amorphous Si3N4, As on Si's site, mean over sites; hybrid DFT (HSE06) (remark: this method failed its lab check in oxides; a learned potential made the glass); effective U for charge state 0 -0.58 eV